Simulation summary

Compound	Space group	Functional	Result
NiRh4Ir4	I4/mmm, No. 139	r²SCAN	states at the Fermi level per eV per atom of its element (Ni 3d) 1.10; states at the Fermi level per eV per atom of its element (Rh 4d) 1.16; states at the Fermi level per eV per atom of its element (Ir 5d) 1.08
Ca8Rh2Au	Cm, No. 8	r²SCAN	states at the Fermi level per eV per atom of its element (Ca 3d) 0.38; states at the Fermi level per eV per atom of its element (Rh 4d) 0.19; states at the Fermi level per eV per atom of its element (Au 5d) 0.035
LaCoRuP2	I-4m2, No. 119	r²SCAN	states at the Fermi level per eV per atom of its element (La 5d) 0.51; states at the Fermi level per eV per atom of its element (La 4f) 0.11; states at the Fermi level per eV per atom of its element (Co 3d) 0.39; states at the Fermi level per eV per atom of its element (Ru 4d) 0.31; states at the Fermi level per eV per atom of its element (P 3p) 0.16
Ta3VCr7Al	P3m1, No. 156	r²SCAN	states at the Fermi level per eV per atom of its element (Ta 5d) 0.34; states at the Fermi level per eV per atom of its element (V 3d) 0.56; states at the Fermi level per eV per atom of its element (Cr 3d) 0.78; states at the Fermi level per eV per atom of its element (Al 3p) 0.12
PdCu3Au4	P4/mmm, No. 123	r²SCAN	states at the Fermi level per eV per atom of its element (Pd 4d) 0.36; states at the Fermi level per eV per atom of its element (Cu 3d) 0.10; states at the Fermi level per eV per atom of its element (Au 5d) 0.092
Ce3NdPm2N6	C2/m	r²SCAN	states at the Fermi level per eV per atom of its element (Ce 5d) 0.17; states at the Fermi level per eV per atom of its element (Ce 4f) 1.52; states at the Fermi level per eV per atom of its element (Nd 5d) 0.33; states at the Fermi level per eV per atom of its element (Pm 5d) 0.31; states at the Fermi level per eV per atom of its element (N 2p) 0.034
Ca2Sn2Bi3	C2/m	r²SCAN+rVV10	states at the Fermi level per eV per atom of its element (Ca 3d) 0.11; states at the Fermi level per eV per atom of its element (Sn 5s) 0.029; states at the Fermi level per eV per atom of its element (Sn 5p) 0.25; states at the Fermi level per eV per atom of its element (Bi 6s) 0.019; states at the Fermi level per eV per atom of its element (Bi 6p) 0.26
Y2Cu3Al9	C2/c, No. 15	r²SCAN	states at the Fermi level per eV per atom of its element (Y 4d) 0.66; states at the Fermi level per eV per atom of its element (Cu 3d) 0.11; states at the Fermi level per eV per atom of its element (Al 3p) 0.22